- tetragonal Ag$_2$BrCl (P4/mmm, no. 123): GFN1-xTB (tight binding) unit cell volume 94.10 Å³, number of formula units Z 1
- tetragonal CaRu$_2$SiP (I4mm, no. 107): PBEsol unit cell volume (10 atoms) 160.3 Å³, volume per atom 16.03 Å³
- LiB4 (I-42m): r2SCAN unit cell volume 148.6 Å³, number of formula units Z 4
- tetragonal TiMn$_2$Ga$_5$ (I4/mmm, no. 139): r2SCAN unit cell volume (Z = 2) 232.2 Å³
- monoclinic Ca$_2$SiS$_4$ (P2$_1$/m, no. 11): HSE06 unit cell volume (14 atoms) 313.5 Å³, volume per atom 22.40 Å³
- monoclinic C$_6$Br$_6$ (P2$_1$/c, no. 14): rVV10 unit cell volume 512.6 Å³, number of formula units Z 2
- orthorhombic MnFePd$_3$Ni$_3$ (Pmmm, no. 47): PBEsol unit cell volume (Z = 1) 100.1 Å³
- orthorhombic SnSiO$_4$ (C222$_1$, no. 20): SevenNet-0 (machine-learned potential) unit cell volume 427.1 Å³, number of formula units Z 4
- tetragonal Lu$_2$BiO$_2$ (I4/mmm, no. 139): HSE06 unit cell volume 192.2 Å³, number of formula units Z 2
- hexagonal Ni$_6$As$_7$ (P$\bar{6}$m2, no. 187): r2SCAN unit cell volume 194.1 Å³, number of atoms in the cell 13
- orthorhombic Mg$_5$CdS$_3$Se$_3$ (Pmm2, no. 25): PET-OMat-S (machine-learned potential) unit cell volume 239.3 Å³, number of atoms in the cell 12
- CdAlSbTe (R3m): LDA unit cell volume (hexagonal axes) 369.3 Å³, number of atoms in the cell 12